First-principles data

Calculations on Ca2Pt3Si in P63/mmc with r2SCAN meta-GGA yield a spectral reflectance R(λ) at 450 nm of 45 %, a spectral reflectance R(λ) at 550 nm of 55 %, a spectral reflectance R(λ) at 633 nm of 56 % and a spectral reflectance R(λ) at 650 nm of 58 %.

With r2SCAN meta-GGA, we obtain for Ga₅La₄Ca in No. 123 a spectral reflectance R(λ) at 450 nm of 62 %, a spectral reflectance R(λ) at 550 nm of 64 %, a spectral reflectance R(λ) at 633 nm of 61 % and a spectral reflectance R(λ) at 650 nm of 62 %.